Simulation summary

compound; symmetry; system; functional; remark; result; lab value
monoclinic Hf2IrPd; C2/m; -; r2SCAN meta-GGA; -; "interband ε2 (0.5 eV) 73; interband ε2 (0.75 eV) 40; interband ε2 (1 eV) 32; interband ε2 (1.25 eV) 27; interband ε2 (1.5 eV) 21; interband ε2 (2 eV) 19"; -
TlSe-type thallium indium diselenide; -; on the r2SCAN+rVV10 structure; TASK; -; computed least direct gap 1.79 eV; smallest direct gap 1.36 eV (TlSe type, single crystal, forbidden direct transition fit, optical absorption)
rhombohedral aluminum carbide; R-3m; carriers: electrons, per-atom: 0.05; r2SCAN meta-GGA; -; "superconducting temperature with 0.05 electrons per atom in r2SCAN 5.9 K; superconducting temperature by anisotropic theory with 0.05 electrons per atom in r2SCAN 5.5 K; electron-phonon coupling λ with 0.05 electrons per atom in r2SCAN 0.53; logarithmic mean energy of the phonons that couple with 0.05 electrons per atom in r2SCAN 36.2 meV"; -
Cd2TeS; R3m; -; r2SCAN+rVV10; -; "vibrational free energy (50 K) 23 meV/atom; vibrational free energy (100 K) 15 meV/atom; vibrational free energy (200 K) -13 meV/atom; vibrational free energy (298 K) -52 meV/atom; vibrational free energy (600 K) -215 meV/atom; vibrational free energy (1000 K) -492 meV/atom"; -
ZrI4; C2/c; -; r2SCAN+rVV10 shifted to the HSE06 gap; -; "refractive index at 589 nm (nearly perpendicular to the ab plane) 2.56; refractive index at 589 nm (along b) 2.65; refractive index at 589 nm (at 6° from a) 2.66"; -
AgCuIn2S4; I-42m; holes; r2SCAN+SOC; The undoped crystal's own electrons and holes change the coefficient by 10 μV/K or more up to 10¹⁹ per cm³ at 600 K and up to 10²⁰ at 900 K, and the second set's often at heavier doping and lower temperature too. Those values, of which some even have their sign reversed, hang on the gap, and on giving electrons and holes the same relaxation time. r2SCAN usually makes a gap too narrow. HSE06 gives these bands a gap of 1.09 eV; "Seebeck coefficient at 300 K (doping 1e+18 per cm³) 556 μV/K; Seebeck coefficient at 300 K (doping 1e+19 per cm³) 366 μV/K; Seebeck coefficient at 300 K (doping 1e+20 per cm³) 192 μV/K; Seebeck coefficient at 300 K (doping 1e+21 per cm³) 75 μV/K"; -
rhombohedral CaZr4Se8; R-3m; -; r2SCAN+rVV10; -; "plasma frequency 2.96 eV; rms Fermi velocity 4.97 ×10⁵ m/s; resistivity times mean free path 29.0 ×10⁻¹⁶ Ω m²; lowest plasma frequency 1.35 eV; highest plasma frequency 3.50 eV; resistivity times mean free path along best axis 20.9 ×10⁻¹⁶ Ω m²"; -
cubic BiCoSe; P213; substitutional oxygen on the selenium site (O_Se), in the growth that favours it most; r2SCAN with HSE06 band edges; -; formation energy with Fermi level in mid gap 1.98 eV; -
monoclinic Na3EuI6; C2; -; r2SCAN+rVV10; -; "mean Bader charge (Na) 0.86 e; mean Bader charge (Eu) 1.72 e; mean Bader charge (I) -0.72 e"; -
orthorhombic La2Rh2Ga; Immm; -; r2SCAN meta-GGA; -; "permittivity at 633 nm (ε1) 1.8; permittivity at 633 nm (ε2) 16"; -
hexagonal MoVTe4; P-6m2; -1.5% uniaxial strain along [1-100]; r2SCAN+rVV10; without LO-TO splitting; highest zone-center phonon 308 cm⁻¹; -
monoclinic C7H5N4Tl; C2/c; -; r2SCAN+rVV10; -; "layer electron affinity 1.90 eV; layer thickness between outermost nuclei 15.49 Å; layer spacing in the crystal 16.00 Å; shortest contact between layers 2.42 Å"; -
Bi20.3Nb14.1O65.6 glass; -; -; r2SCAN+rVV10; a learned potential made the glass; density 6.98 g/cm³; -
tetragonal BaAu4In3; P4/mmm; -; r2SCAN meta-GGA; -; "absorption of a small sphere in water (400 to 700 nm) 15 μm²/μm³; absorption of a small sphere in water (700 to 1350 nm) 3.2 μm²/μm³"; -
Nb14.5Ge12.4Ti4O69.1 glass; -; -; r2SCAN with HSE06's shift; a learned potential made the glass; "computed Tauc gap 4.39 eV; refractive index at 633 nm 1.977"; -
tetragonal TiMnNi2Ir2Al2; P-4m2; -; r2SCAN meta-GGA; -; "plasma frequency 4.22 eV; rms Fermi velocity 4.84 ×10⁵ m/s; resistivity times mean free path 13.9 ×10⁻¹⁶ Ω m²; lowest plasma frequency 3.50 eV; highest plasma frequency 5.37 eV; resistivity times mean free path along best axis 8.52 ×10⁻¹⁶ Ω m²"; -